DFT-r2SCAN gives CaO4Y2 (No. 227) a lowest optical phonon frequency at Γ (imaginary shown as negative) of 94.22 cm⁻¹, an average high-frequency dielectric constant of 3.474, a static refractive index n(0) averaged over directions of 1.864 and a Δn (n_e − n_o) of 0.000.
vdW-DF3-opt2 predicts that Br2Pb2Te (No. 166) has a lowest optical phonon frequency at Γ (imaginary shown as negative) of 41.55 cm⁻¹.
DFT-PBEsol predicts that AuLa2LiO2Se2 (No. 115) has a lowest optical phonon frequency at Γ (imaginary shown as negative) of 34.76 cm⁻¹.
DFT-r2SCAN predicts that B2CuFeSr (No. 119) has a lowest optical phonon frequency at Γ (imaginary shown as negative) of 115.1 cm⁻¹.